Computed values

Within r²SCAN+D4, TeSO6 (P2_1) is found to have a mean atomic volume of 12.6 A^3/atom.